{"compound": "Ag1 Al4 Sb3 Te2", "space_group": "#119", "method": "r2SCAN+rVV10", "volume [Å³ per atom]": 29.6}